First-principles data

Zn₇AgSr₂ [P4̄m2, No. 115] | DFT-r2SCAN | net moment: 0.00 μB per formula unit
Y4Fe3C3 [Pm-3n] | DFT-r2SCAN | magnetic moment per formula unit: 0.00 μB
Co2B [I4/mcm] | DFT-r2SCAN (remark: doubtful: two programs disagree under PBEsol) | magnetic moment per formula unit: 2.68 μB
In₃HgPt₂ [Pn3̄m, No. 224] | r2SCAN+rVV10 | net magnetic moment: 0.00 μB/formula unit
MnMoO₄·H₂O [P1̄, No. 2] | r2SCAN+U+rVV10 | magnetic moment per formula unit: 0.00 μB
TaFeMn₃CdO₈ [R3m, No. 160] | DFT-r2SCAN | total spin moment: 10.00 μB per formula unit
Cs4CdBi2 [R-3m] | r2SCAN+rVV10 | magnetic moment: 0.00 μB/formula unit
B₅SeS₄ [P1̄, No. 2] | DFT-r2SCAN | magnetic moment per formula unit: 0.00 μB